First-principles data

## Ba₃GaBi₃ (Cmce)
r2SCAN+rVV10 results
average QTAIM charge of Ba: 1.29 e
average QTAIM charge of Ga: 0.05 e
average QTAIM charge of Bi: -1.30 e

## Zr₂Co₃Ga₅ (Ibam)
r2SCAN results
average QTAIM charge of Zr: 1.57 e
average QTAIM charge of Co: -0.61 e
average QTAIM charge of Ga: -0.27 e

## HfPdAs (I4/mmm)
r2SCAN results
average QTAIM charge of Hf: 1.67 e
average QTAIM charge of Pd: -0.40 e
average QTAIM charge of As: -1.26 e

## C₂₃H₂₇N₃O₃S (P1)
r2SCAN+rVV10 results
average QTAIM charge of C: 0.09 e
average QTAIM charge of H: 0.10 e
average QTAIM charge of O: -1.42 e
average QTAIM charge of N: -1.30 e
average QTAIM charge of S: 3.41 e

## YRhZn (Cmcm)
r2SCAN results
average QTAIM charge of Y: 1.62 e
average QTAIM charge of Rh: -1.51 e
average QTAIM charge of Zn: -0.11 e

## C5H9N3 (P21/c)
r2SCAN+rVV10 results
average QTAIM charge of C: 0.61 e
average QTAIM charge of H: 0.08 e
average QTAIM charge of N: -1.26 e

## Y₂Zn₃In₃ (Pmmm)
r2SCAN results
average QTAIM charge of Y: 1.49 e
average QTAIM charge of Zn: -0.46 e
average QTAIM charge of In: -0.53 e

## Ti₃CuIn (C2/m)
r2SCAN results
average QTAIM charge of Ti: 0.66 e
average QTAIM charge of Cu: -1.15 e
average QTAIM charge of In: -0.83 e

## Y₅GaSe₄ (I4/m)
r2SCAN results
average QTAIM charge of Y: 1.71 e
average QTAIM charge of Ga: -2.21 e
average QTAIM charge of Se: -1.58 e

## KBa₂CoO₄ (I4/mmm)
r2SCAN+U results
average QTAIM charge of K: 0.80 e
average QTAIM charge of Ba: 1.54 e
average QTAIM charge of Co: 1.30 e
average QTAIM charge of O: -1.29 e

## Na4MgIn3 (P-4m2)
r2SCAN results
average QTAIM charge of Na: 0.77 e
average QTAIM charge of Mg: 0.90 e
average QTAIM charge of In: -1.32 e

## MgTa2Ir3 (P4/mmm)
r2SCAN results
average QTAIM charge of Mg: 1.61 e
average QTAIM charge of Ta: 1.48 e
average QTAIM charge of Ir: -1.52 e

## TiIrIn (C2/m)
r2SCAN results
average QTAIM charge of Ti: 1.47 e
average QTAIM charge of Ir: -1.83 e
average QTAIM charge of In: 0.37 e

## Sr2CuO2I2 (I4/mmm)
r2SCAN+U+rVV10 results
average QTAIM charge of Sr: 1.54 e
average QTAIM charge of Cu: 1.03 e
average QTAIM charge of O: -1.32 e
average QTAIM charge of I: -0.73 e

## Ca₃IrIn (Fmmm)
r2SCAN results
average QTAIM charge of Ca: 1.26 e
average QTAIM charge of Ir: -2.21 e
average QTAIM charge of In: -1.59 e

## CsTlBe₂F₈ (C2/m)
r2SCAN results
average QTAIM charge of Cs: 0.95 e
average QTAIM charge of Tl: 2.02 e
average QTAIM charge of Be: 1.78 e
average QTAIM charge of F: -0.82 e

## Chevrel phase LiMo₆S₈
r2SCAN results
average QTAIM charge of Li: 0.92 e
average QTAIM charge of Mo: 1.06 e
average QTAIM charge of S: -0.91 e

## MoMnPt₂ (P4/mmm)
r2SCAN results
average QTAIM charge of Mo: 0.88 e
average QTAIM charge of Mn: 0.88 e
average QTAIM charge of Pt: -0.88 e

## PrIr2B2 (Fddd)
r2SCAN results
average QTAIM charge of Pr: 1.70 e
average QTAIM charge of Ir: -0.89 e
average QTAIM charge of B: 0.04 e

## K3Pm3NpS8 (R-3m)
r2SCAN+rVV10 results
average QTAIM charge of K: 0.82 e
average QTAIM charge of Pm: 1.96 e
average QTAIM charge of Np: 2.05 e
average QTAIM charge of S: -1.30 e

## Ca₂PtInO₆ (P2₁/c)
r2SCAN results
average QTAIM charge of Ca: 1.60 e
average QTAIM charge of Pt: 1.79 e
average QTAIM charge of In: 1.96 e
average QTAIM charge of O: -1.16 e

## Rh₂TiAl (Fm3̄m)
r2SCAN results
average QTAIM charge of Rh: -1.67 e
average QTAIM charge of Ti: 1.53 e
average QTAIM charge of Al: 1.81 e

## PbIn2SnCl6 (R3)
r2SCAN+rVV10 results
average QTAIM charge of Pb: 1.30 e
average QTAIM charge of In: 0.80 e
average QTAIM charge of Sn: 1.32 e
average QTAIM charge of Cl: -0.70 e

## HgSb₂ (I4₁/amd)
r2SCAN+rVV10 results
average QTAIM charge of Hg: -0.11 e
average QTAIM charge of Sb: 0.05 e

## MgGa₄S₇ (Pmn2₁)
r2SCAN results
average QTAIM charge of Mg: 1.70 e
average QTAIM charge of Ga: 1.31 e
average QTAIM charge of S: -0.99 e

## Ti₃Ge (Pmmn)
r2SCAN results
average QTAIM charge of Ti: 0.62 e
average QTAIM charge of Ge: -1.85 e

## Zr2Ti3Rh (R-3m)
r2SCAN results
average QTAIM charge of Zr: 0.66 e
average QTAIM charge of Ti: 0.43 e
average QTAIM charge of Rh: -2.61 e

## Th(NO₃)₂(OH)₂·2H₂O (C2/c)
r2SCAN+rVV10 results
average QTAIM charge of Th: 2.92 e
average QTAIM charge of N: 0.90 e
average QTAIM charge of H: 0.63 e
average QTAIM charge of O: -0.85 e

## Rb₂TlIrCl₆ (Pmmn)
r2SCAN+rVV10 results
average QTAIM charge of Rb: 0.89 e
average QTAIM charge of Tl: 0.79 e
average QTAIM charge of Ir: 1.03 e
average QTAIM charge of Cl: -0.60 e

## Sr₂Ir₂Al (Immm)
r2SCAN results
average QTAIM charge of Sr: 1.29 e
average QTAIM charge of Ir: -2.04 e
average QTAIM charge of Al: 1.51 e

## C20H24N6NiO4 (P-1)
r2SCAN+rVV10 results
average QTAIM charge of N: -0.85 e
average QTAIM charge of H: 0.13 e
average QTAIM charge of Ni: 0.94 e
average QTAIM charge of C: 0.19 e
average QTAIM charge of O: -0.70 e

## Li4SnSe4 (Pnma)
r2SCAN results
average QTAIM charge of Li: 0.89 e
average QTAIM charge of Sn: 1.30 e
average QTAIM charge of Se: -1.22 e